DFT results

SrIrAs (P213); DFT-PBEsol; electrical resistivity of a square nanowire 8 nm wide at 300 K 78.5 μΩ-cm
K3(PF6)2I (No. 167); r2SCAN+rVV10; computed E_g 4.91 eV
HfBH (No. 166); rev-vdW-DF2; V/N 9.2 Å³ per atom
Ba3(BO3)P (No. 194); DFT-PBE; net spin moment 0.00 μB per atom